Calculated properties

At the DFT (LDA) level, Sn2CdZnSe4 [I-42m, tetragonal] shows an average volume per atom of 30.3 A^3/atom.